Calculated properties

niobium selenide NbSe2 (P63/mmc, hexagonal), layer: kind 2 of 2 by HSE => calculated layer band gap 0.80 eV
calcium bismuth telluride CaBi2Te4 (R-3m, rhombohedral) by HSE => calculated layer band gap 1.82 eV
NiTeSe2 (P21, monoclinic) by HSE => calculated layer band gap 1.75 eV